formula & space group & system & theory & remark & result \\
\hline
AuSc2N & Cmcm & no spin & r2SCAN meta-GGA & - & D_calc 8.06 g/cm^3; cohesive energy 5.45 eV per atom; density of states at the Fermi energy 0.674 per eV per atom \\
Al3Ir2Ti & Pmc21 & - & r2SCAN meta-GGA & - & principal component of the electric field gradient at the titanium site -2.87 ×10²¹ V/m²; EFG asymmetry parameter η at the Ti site 0.95; abs(C_Q) for Ti 17.1 MHz; frequency of the uppermost Ti NQR line 3.32 MHz \\
ZnAu2PdSc4 & R-3m & - & r2SCAN meta-GGA & - & plasma frequency ω_p 4.29 eV; root-mean-square Fermi velocity 4.70 ×10⁵ m/s; ρ_0 × λ 13.0 ×10⁻¹⁶ Ω m²; minimum unscreened plasma frequency 3.83 eV; largest principal plasma frequency 4.51 eV; ρ × λ (best axis) 12.0 ×10⁻¹⁶ Ω m² \\
GaInZn3O6 & R3m & - & r2SCAN meta-GGA & - & high-frequency relative permittivity 4.12; lattice contribution to the permittivity ε_latt 6.10; refr. index 2.03; refractive index anisotropy (Δn) 0.003; sub-bandgap reflectance 0.115; electronic polarizability α_e 15.7 Å³ per formula unit \\
Sc6BiSe4 & Cmcm & - & r2SCAN meta-GGA & - & D_calc 5.52 g/cm^3; formation energy with respect to competing phases 45 meV/atom; cohesive energy 4.79 eV per atom; density of states at the Fermi energy 0.72 per eV per atom \\
Pd2As & Cmc21 & electrons in the conduction band & r2SCAN + SOC & The undoped crystal's own electrons and holes change the coefficient by 10 μV/K or more up to 10²¹ per cm³ at 300 K, up to 10²¹ at 600 K and up to 10²¹ at 900 K, and the second set's often at heavier doping and lower temperature too. Those values hang on the overlap, and on giving electrons and holes the same relaxation time. r2SCAN can close a real gap. HSE06 gives these bands no gap & largest ratio of power factor to scattering time at 300 K 0.97 ×10¹⁰ W/(m K² s); largest ratio of power factor to scattering time at 600 K 0.52 ×10¹⁰ W/(m K² s); largest ratio of power factor to scattering time at 900 K 0.35 ×10¹⁰ W/(m K² s) \\
LaScAgIn & F-43m & - & r2SCAN meta-GGA & - & atomic volume 25.8 Å³ per atom \\
AgPdSc & Cmcm & - & r2SCAN meta-GGA & - & Sc 3d orbital occupancy per atom 1.8; mean energy of the filled scandium 3d states measured from the Fermi level -2.40 eV; Pd 4d orbital occupancy per atom 9.3; mean energy of the filled palladium 4d states measured from the Fermi level -3.48 eV; Ag 4d orbital occupancy per atom 9.8; mean energy of the filled silver 4d states measured from the Fermi level -5.29 eV \\
PdTl2I2Cl4 & C2/m & - & r2SCAN+rVV10 & - & centroid of the occupied I 5p PDOS (E_VBM = 0) -1.99 eV; Cl 3p orbital occupancy per atom 5.4; centroid of the occupied Cl 3p PDOS (E_VBM = 0) -2.78 eV \\
MnK6S4 & P63mc & - & r2SCAN+rVV10 & - & K c-axis RMS displacement at 298 K 0.157 Å; root-mean-square displacement of potassium perpendicular to the c axis at 298 K 0.146 Å; Mn c-axis RMS displacement at 298 K 0.121 Å; root-mean-square displacement of manganese perpendicular to the c axis at 298 K 0.111 Å; S c-axis RMS displacement at 298 K 0.132 Å; root-mean-square displacement of sulfur perpendicular to the c axis at 298 K 0.125 Å \\
Ca3Mn3As4O16 & P21/c & - & r2SCAN+U & - & E_hull 5 meV/atom; D_calc 3.84 g/cm^3 \\
glassy Si4N2O5 & - & Bi_Si defect, mean over sites & r2SCAN meta-GGA & the same calculation in HSE06 failed its lab check in oxides; a learned potential made the glass & charge-state transition level (0/+) referenced to the VBM 0.03 eV; charge-state transition level (-/0) referenced to the VBM 0.95 eV; charge-state transition level (2-/-) referenced to the VBM 4.25 eV \\
In3PO4 & P63 & C_O defect, site 2b at 1/3 2/3 0.19, in the growth that favours it most & r2SCAN with HSE06 band edges & further charges may be stable & formation energy E_f of the defect with charge +2 for a Fermi level at the top of the valence band 3.67 eV; formation energy E_f of the defect with charge +1 for a Fermi level at the top of the valence band 3.15 eV; formation energy E_f of the defect with charge 0 for a Fermi level at the top of the valence band 2.85 eV; formation energy E_f of the defect with charge -1 for a Fermi level at the top of the valence band 3.00 eV; formation energy E_f of the defect with charge -2 for a Fermi level at the top of the valence band 3.81 eV \\
AuPtPdNi & P4mm & - & r2SCAN meta-GGA & - & plasma frequency ω_p 6.21 eV; root-mean-square Fermi velocity 5.75 ×10⁵ m/s; ρ_0 × λ 9.13 ×10⁻¹⁶ Ω m²; minimum unscreened plasma frequency 5.65 eV; largest principal plasma frequency 6.47 eV; ρ × λ (best axis) 8.17 ×10⁻¹⁶ Ω m² \\
TlNa3K2Cl6 & C2/m & - & r2SCAN+rVV10 & - & E_hull 25 meV/atom; cohesive energy 3.30 eV per atom; D_calc 3.00 g/cm^3; formation energy with SOC -2.000 eV per atom \\
Cr4BO8 & Pnma & - & r2SCAN+U & - & atomic volume 9.3 Å³ per atom \\
SnSc2P & R-3m & - & r2SCAN meta-GGA & - & CIELAB lightness L* 73; CIE a* 1; CIELAB b* (+ yellow, − blue) 0.00; C* 1 \\
SnGa9Y2 & P4/mmm & - & r2SCAN meta-GGA & - & average QTAIM atomic volume of Y 15.4 Å^3; average QTAIM atomic volume of Ga 20.3 Å^3; average QTAIM atomic volume of Sn 22.8 Å^3 \\
VNbTa2N4 & P-6m2 & Mo_V defect, 1 in 4 & HSE06 hybrid DFT & - & calculated gap between the highest occupied and lowest unoccupied levels 0.000 eV \\
BaTa2O6 (barium metatantalate) & P-31m & V_Ta defect & r2SCAN with HSE06 band edges & - & charge-state transition level (5-/4-) referenced to the VBM 3.69 eV; charge-state transition level (5-/4-) under the CBM 2.24 eV \\
Zn4Th & I4/mmm & - & r2SCAN meta-GGA & - & modulus of elasticity in shear 52.5 GPa; Young's modulus E 134 GPa; ν 0.27; D_calc 8.87 g/cm^3; bulk modulus 97.6 GPa; elastic anisotropy index Aᵁ 0.54 \\
Sr2Pt4AgSb3 & P-4m2 & -1.5% uniaxial strain along [001] & SCAN & doubtful & DOS within ~0.2 eV of E_F 0.351 states/eV per atom \\
Ni2Tl2RbF7 & I4/mmm & - & r2SCAN+U & - & electron effective mass m_n* (density of states) 2.9 mₑ; effective density of states in the conduction band at 300 K 1.3e+20 cm⁻³; energy offset of the next same-spin conduction band 0.00 eV; m_h* 2.0 mₑ; DOS effective mass m*_DOS (holes) 5.9 mₑ; N_v at 300 K 3.6e+20 cm⁻³ \\
CsGeBrF2 & P21/m & - & r2SCAN+rVV10 shifted to the HSE06 gap & - & optical absorption edge at 1 μm⁻¹ (direct transitions only) 4.63 eV; calculated optical absorption onset relative to E_g 0.03 eV; optical absorption edge at 10 μm⁻¹ (direct transitions only) 4.66 eV; direct optical absorption coefficient α at λ = 589 nm 0.00 per μm; photovoltaic efficiency limit of a 0.5 μm film from direct optical transitions 0.0 % \\